Simulation summary

Ag₂MgZn₃ [C2/m] / r2SCAN / width of hyperbolic range: 0.00 eV / mean interband ε2 from 800 to 2500 nm: 37
Hf2BBi [R-3m] / r2SCAN / width of hyperbolic range: 0.00 eV / mean interband ε2 from 800 to 2500 nm: 22